Li4MnFe3(BO3)4 (P1, no. 1) by r2SCAN+U -> electron effective mass 1.20 mₑ
Au(100) on a RuSi(100) substrate by r2SCAN+rVV10 -> shortest interfacial contact distance 2.40 Å, interfacial dipole 0.459 eV
GeAs2 (Pbam, no. 55) by r2SCAN with spin–orbit coupling (remark: The undoped crystal's own electrons and holes change the coefficient by 10 μV/K or more up to 10¹⁸ per cm³ at 900 K, and the second set's often at heavier doping and lower temperature too. Those values hang on the gap, and on giving electrons and holes the same relaxation time. r2SCAN usually makes a gap too narrow. HSE06 gives these bands a gap of 1.24 eV) -> Seebeck coefficient at zero doping and 600 K with 1/τ(E) ∝ DOS(E) -686 uV/K, Seebeck coefficient at zero doping and 900 K with 1/τ(E) ∝ DOS(E) -419 uV/K
U2PdGa3 intermetallic (Cm, no. 8), (001) surface plane by r2SCAN meta-GGA -> E_surf 1.37 J m⁻²
P63/mmc Ti2GaN(0001) on R-3c NdAlO3(10-11) by r2SCAN+rVV10 with HSE06 band edges (remark: this method failed a lab check: a barrier's change between two metals on one substrate; 4f levels left out) -> n-type Schottky barrier height 1.62 eV, p-type Schottky barrier height 4.06 eV
TlPO4 (Cmcm), neutral P vacancy, P-rich by r2SCAN meta-GGA -> defect formation energy 11.91 eV
strontium iron iridium phosphide (SrFeIrP2) (I-4m2, no. 119) by r2SCAN meta-GGA -> Fermi-level DOS projected onto Sr 4d orbitals (per eV per Sr atom) 0.49, Fermi-level DOS projected onto Fe 3d orbitals (per eV per Fe atom) 1.46, Fermi-level DOS projected onto Ir 5d orbitals (per eV per Ir atom) 0.73, Fermi-level DOS projected onto P 3p orbitals (per eV per P atom) 0.34
yttrium platinum silicide (Y3Pt2Si3) (Cmcm, no. 63) by r2SCAN meta-GGA -> C11 231 GPa, C12 80.7 GPa, C13 69.1 GPa, C22 204 GPa, C23 56.6 GPa, C33 184 GPa
(10-10) KCdZn2(BO3)2F surface (P-31c, no. 163), terminated by Zn2F (out of Zn2B2O2F), with 2 O, B2O2 (out of Zn2B2O2F) and 2 O beneath by r2SCAN meta-GGA -> filled surface-state level above Ev 0.36 eV, directionally averaged tensile surface stress 0.6 N/m
BeTe(110) covered by Tl by r2SCAN with HSE06 band edges (remark: this method failed a lab check: a barrier's change between two contacts on one III–V crystal; this method failed a lab check: a barrier's change between two nitrides or other such compounds on Si or Ge) -> n-type Schottky barrier height 2.32 eV, p-type Schottky barrier height 0.0926 eV
Ni2IrPt intermetallic (P4/mmm, no. 123) by r2SCAN meta-GGA -> ε2 at 0.5 eV excluding the intraband (Drude) term 208, ε2 at 0.75 eV excluding the intraband (Drude) term 147, ε2 at 1 eV excluding the intraband (Drude) term 108, ε2 at 1.25 eV excluding the intraband (Drude) term 69, ε2 at 1.5 eV excluding the intraband (Drude) term 46, ε2 at 2 eV excluding the intraband (Drude) term 28
tetragonal scheelite BiVO4, chromium-for-vanadium substitution by r2SCAN with HSE06 band edges -> 0–0 transition energy for hole capture starting from charge state 0 1.94 eV, Franck-Condon shift dFC for capture of a hole by a center of charge 0 0.75 eV, mean energy of the phonons coupled to hole capture by a centre of charge 0 75 meV, lower limit on the Huang–Rhys factor for hole capture by a center of charge 0 9.9, classical barrier for nonradiative hole capture in charge state 0 0.48 eV, free-to-bound emission peak (radiative hole capture, initial q = 0) 1.19 eV
La6SbAs3P2 (C2/m, no. 12) by r2SCAN+rVV10 -> C44 67.9 GPa, C55 36.9 GPa, C66 33.0 GPa, C15 16.0 GPa, C25 -8.5 GPa, C35 -7.2 GPa
Ba2Ca2SbAsO (I4mm) by r2SCAN and r2SCAN+rVV10 -> highest linear electro-optical (Pockels) coefficient 4.13 pm/V, maximum electro-optic figure of merit n³r 98.6 pm/V, maximum n³r/ε with ε along the applied field 5.09 pm/V
CrF5 (C2/c) by r2SCAN+U+rVV10 -> Cr 3d electron count per atom (filled states) 3.6, VBM-referenced center of mass of the occupied Cr 3d partial DOS -4.39 eV, F 2p electron count per atom (filled states) 5.4, VBM-referenced center of mass of the occupied F 2p partial DOS -3.06 eV
calcium manganese tungsten oxide (Ca3Mn2WO9) (P2_1/c, no. 14) by r2SCAN+U -> principal component of the electric field gradient at the tungsten site -12.8 ×10²¹ V/m², W-site field-gradient asymmetry parameter 0.90